{"compound": "Cu3NbSe2S2", "space_group": "Cmm2", "system": "F on S's site", "method": "hybrid DFT (HSE06)", "transition level ε(+1/0) measured from the VBM [eV]": 1.43, "transition level ε(+1/0) measured down from the CBM [eV]": 0.89}
{"compound": "ordered InAs0.25P0.75", "space_group": "P-43m, no. 215", "system": "S_P", "method": "DD-RSH-CAM", "remark": "further charges may be stable", "transition level ε(+1/0) measured from the VBM [eV]": 1.18, "transition level ε(+1/0) measured down from the CBM [eV]": 0.00}
{"compound": "amorphous Ga2O3", "system": "P on Ga's site, mean over sites", "method": "hybrid DFT (HSE06)", "remark": "this method failed its lab check; a learned potential made the glass; only 2 of 6 sites gave a value", "transition level ε(+2/+1) measured from the VBM [eV]": 3.96, "transition level ε(+2/+1) measured down from the CBM [eV]": -0.18, "transition level ε(+1/0) measured from the VBM [eV]": 2.33, "transition level ε(+1/0) measured down from the CBM [eV]": 1.45}
{"compound": "β-NaFeO2-type magnesium tin nitride", "system": "Vac_Sn", "method": "hybrid DFT (HSE06)", "remark": "further charges may be stable", "transition level ε(+4/+3) measured from the VBM [eV]": 0.03, "transition level ε(+4/+3) measured down from the CBM [eV]": 2.24, "transition level ε(+3/+2) measured from the VBM [eV]": 0.42, "transition level ε(+3/+2) measured down from the CBM [eV]": 1.85, "transition level ε(+2/0) measured from the VBM [eV]": 1.43, "transition level ε(+2/0) measured down from the CBM [eV]": 0.84}